Q: What does vdW-DF3-opt1 give for LiNa2As (space group P6_3/mmc)?
A: The formation energy is -0.6 eV per atom.